HISS run on MnAl (No. 221), spins up-up-down-down (remark: doubtful: it includes the strain energy of another functional's geometry) finished: relative total energy (ferromagnetic start = 0) = 187.8 meV per Mn atom